At the r2SCAN+U level, the (0001) surface of pyrophanite (MnTiO3) [R-3] shows a surface energy of 0.92 J m-2.
At the r²SCAN level, the (010) surface of La2NiIrZn4 [Amm2] (ending in La2NiIrZn4 over La2NiIrZn4) shows a surface energy of 1.25 J m-2.
At the r²SCAN level, KYTe2(10-14) surface [#166] shows a surface energy of 0.31 J m-2.
According to r2SCAN+rVV10, the (201) surface of Bi4SeS5 [C2/m] (ending in half a plane of Se over S) has a surface energy of 0.31 J m-2.
At the r²SCAN level, Zr3ZnO(130) surface [#63] shows a surface energy of 1.63 J m-2.
According to r2SCAN+rVV10, the (100) surface of Mg7Au2In [I4/mmm] has a surface energy of 0.96 J m-2.
According to r2SCAN+rVV10, MnWSb7(BF4)7F36(111) surface [#35] has a surface energy of 0.14 J m-2.
According to r2SCAN+D4, the (01-13) surface of BiTeI [P3m1] (remark: may be polar) has a surface energy of 0.29 J m-2.